Computed values

Hf₂ZrNi₉ (P3̄m1, trigonal), double counting: fixed, bands: pbesol, kelvin: 600 | PBEsol+DMFT at 600 K with a fixed double counting, paramagnetic | paramagnet's gap by DMFT: 0.0 eV | mass enhancement by DMFT: 1.14 | electronic heat capacity coefficient γ by DMFT, per formula unit: 13.0 mJ/(mol K²) | paramagnet's largest lasting local moment along one axis by DMFT: 0.03 μB | largest instantaneous local moment along one axis by DMFT: 1.02 μB